Simulation summary

Formula	Space group	Functional	Band narrowing at E$_F$ from r2SCAN to G0W0 [%]	G0W0 occupied bandwidth (r2SCAN starting point) [eV]	G0W0 quasiparticle weight at the Fermi level (r2SCAN starting point)
SnTaS2	P63/mmc	G0W0 from r²SCAN	1	9.99	0.715